Calculated properties

With r2SCAN+rVV10, we obtain for As9F (R3) a formation energy from the elements of -0.23 eV per atom. With r2SCAN+rVV10, we obtain for C2H8Br3CdN (P2_1/c) a stiffness matrix element C11 of 16.7 GPa, a stiffness matrix element C12 of 10.7 GPa, a stiffness matrix element C13 of 13.5 GPa, a stiffness matrix element C22 of 17.1 GPa, a stiffness matrix element C23 of 10.7 GPa and a stiffness matrix element C33 of 40.9 GPa. Calculations on N on S's site in Zn4Se3S (P-43m) with r2SCAN with HSE06 band edges yield a (0/-) CTL above the VBM of 0.12 eV and a (0/-) CTL below the CBM of 2.46 eV. With MACE-MPA-0+D3(BJ) (machine-learned potential), we obtain for Zn3Cd2S3Se2 (Imm2) (+1% biaxial strain in the (010) plane) a mean atomic volume of 23.3 Å^3/atom. With r²SCAN, we obtain for Cu3(PO4)2 (copper(II) phosphate) (P-1) (at 300 K) a median mean free path of heat-carrying phonons of 17 nm, a v_median of heat-carrying phonons of 2.9 km s⁻¹ and a median lifetime of the phonons responsible for heat conduction of 6.2 ps. With HSE, we obtain for half-Heusler IrHfSb a c44 of 90.11 GPa, a Poisson's ratio from the Hill-averaged bulk and shear moduli of 0.292, a vL (polycrystal) of 4.671 km s⁻¹, a shear sound speed (polycrystalline) of 2.531 km s⁻¹ and a θD from the mean sound velocity of 307.1 K. With r²SCAN, we obtain for Al5Ga2Ag (C2/m) a lattice constant a of 7.949 Å, a lattice parameter b of 8.160 Å and a c-axis length of 5.636 Å. Calculations on BiPd6Hf (P4/mmm) with r²SCAN yield a calculated energy band gap of 0.00 eV. Calculations on AlScCO (P6_3mc) (at 600 K) with r²SCAN yield a lattice thermal conductivity of 12 W/m-K, a kL (no isotope scattering) of 12 W/m-K, a κph with boundary scattering for 100 nm grains of 8.3 W/m-K, a lattice thermal diffusivity αL of 3.6 mm²/s, an isochoric heat capacity per unit volume of 3.24 MJ/(m³ K) and a mode-heat-capacity-weighted average anharmonic linewidth as a percentage of frequency of 2.3. Calculations on InHgPSe (R3m) with HSE yield a κL along the highest-κL direction (BTE, HSE06, 300 K) of 3.42 W/m-K. With HSE, we obtain for TiGeO4 (P-42_1m) a calculated energy band gap of 3.25 eV. Calculations on Sm(0001) deposited on Ca2AsI(10-14) with r2SCAN+rVV10 yield a minimum distance across the interface d_min of 3.10 Å and an interfacial dipole of 0.93 eV.